B2 RhAl (Pm-3m) was studied in r²SCAN+D3(BJ), where its cell volume V (2 atoms) equals 26.02 Å³.
CaBe(CO3)2 (I-42d, #122) was studied in DFT (r2SCAN), where its cell volume V equals 406.0 Å³ and its number of atoms in the cell equals 40.
Li3Ag2Cu (Amm2) was studied in DFT (PBEsol), where its cell volume V (Z = 2) equals 179.3 Å³.
In2Ga2AlSb5 (F222, #22) was studied in PET-OMAD-S (machine-learned potential), where its cell volume V equals 1239 Å³ and its number of atoms in the cell equals 40.